First-principles data

When SrPtSi3 (I4mm) is calculated with DFT (r2SCAN), the Tc using a Morel–Anderson pseudopotential μ* of 0.10 is 2.9 K and the Tc using a Morel–Anderson pseudopotential μ* of 0.16 is 0.85 K.
We ran DFT (r2SCAN) on La3N6V2 (I4/mmm) and found that its Tc using a Morel–Anderson pseudopotential μ* of 0.10 is 3.8 K and its Tc using a Morel–Anderson pseudopotential μ* of 0.16 is 1.2 K.